## (H3O)AlF4 (space group C2/m), gap: HSE06
the Bethe-Salpeter equation (on r²SCAN's bands) results
binding energy of the lowest singlet exciton by the Bethe-Salpeter equation: 1.710 eV
height of the first bright exciton above the lowest singlet: 319 meV
total oscillator strength of the first bright exciton: 2.46 per nm³
best-polarised oscillator strength of the first bright exciton: 7.4 per nm³

## GaAlBr₂Cl₂ (space group Fmm2, No. 42)
the Bethe-Salpeter equation (on r²SCAN's bands) results
binding energy of the lowest singlet exciton by the Bethe-Salpeter equation: 0.890 eV
height of the first bright exciton above the lowest singlet: 0.000 meV
total oscillator strength of the first bright exciton: 4.22 per nm³
best-polarised oscillator strength of the first bright exciton: 12.6 per nm³
height of the lowest singlet exciton above the lowest triplet: 897.6 meV